{"compound": "NiAs-type VP", "space_group": "P63/mmc", "system": "face: (0 0 1)", "method": "DFT-PBEsol", "mean surface energy of the equilibrium shape [J/m²]": 2.09, "share of the equilibrium shape on its main form of face [%]": 47, "flatness of the equilibrium shape": 1, "elongation of the equilibrium shape": 1.31, "sphericity of the equilibrium shape": 0.93, "formation energy of a 5 nm particle [eV per atom]": -0.709}
{"compound": "tetragonal NaRhSi", "space_group": "P4/nmm", "method": "DFT (r2SCAN)", "mean surface energy of the equilibrium shape [J/m²]": 0.59, "share of the equilibrium shape on its main form of face [%]": 68, "flatness of the equilibrium shape": 4.2, "elongation of the equilibrium shape": 1, "sphericity of the equilibrium shape": 0.65, "formation energy of a 5 nm particle [eV per atom]": -0.478}
{"compound": "tetragonal Y2Ti2O5S2", "space_group": "I4/mmm", "method": "DFT (r2SCAN)", "mean surface energy of the equilibrium shape [J/m²]": 0.63, "share of the equilibrium shape on its main form of face [%]": 56, "flatness of the equilibrium shape": 2.93, "elongation of the equilibrium shape": 1, "sphericity of the equilibrium shape": 0.76, "formation energy of a 5 nm particle [eV per atom]": -3.106}
{"compound": "orthorhombic ZrSn2Se4", "space_group": "Pbam", "method": "r2SCAN+rVV10", "mean surface energy of the equilibrium shape [J/m²]": 0.25, "share of the equilibrium shape on its main form of face [%]": 51, "flatness of the equilibrium shape": 1.15, "elongation of the equilibrium shape": 2.61, "sphericity of the equilibrium shape": 0.80, "formation energy of a 5 nm particle [eV per atom]": -0.844}
{"compound": "rhombohedral Mo5O12", "space_group": "R-3c", "method": "r2SCAN+U", "mean surface energy of the equilibrium shape [J/m²]": 0.51, "share of the equilibrium shape on its main form of face [%]": 96, "flatness of the equilibrium shape": 1, "elongation of the equilibrium shape": 1.02, "sphericity of the equilibrium shape": 0.82, "formation energy of a 5 nm particle [eV per atom]": -1.890}
{"compound": "Ta3V4Sn3C5", "space_group": "R3m", "method": "DFT (r2SCAN)", "mean surface energy of the equilibrium shape [J/m²]": 0.62, "share of the equilibrium shape on its main form of face [%]": 72, "flatness of the equilibrium shape": 4.91, "elongation of the equilibrium shape": 1, "formation energy of a 5 nm particle [eV per atom]": -0.324}
{"compound": "cubic Ga4SbAs3", "space_group": "P-43m", "method": "r2SCAN+rVV10", "mean surface energy of the equilibrium shape [J/m²]": 0.78, "flatness of the equilibrium shape": 1, "elongation of the equilibrium shape": 1, "sphericity of the equilibrium shape": 0.92, "formation energy of a 5 nm particle [eV per atom]": -0.201}
{"compound": "rhombohedral InSn2Sb", "space_group": "R3m", "method": "r2SCAN+rVV10", "mean surface energy of the equilibrium shape [J/m²]": 0.69, "flatness of the equilibrium shape": 1, "elongation of the equilibrium shape": 1.05, "sphericity of the equilibrium shape": 0.97, "formation energy of a 5 nm particle [eV per atom]": 0.109}
{"compound": "monoclinic MnB3", "space_group": "C2/m", "method": "DFT (r2SCAN)", "mean surface energy of the equilibrium shape [J/m²]": 1.90, "share of the equilibrium shape on its main form of face [%]": 32, "flatness of the equilibrium shape": 1.07, "elongation of the equilibrium shape": 1.11, "formation energy of a 5 nm particle [eV per atom]": -0.055}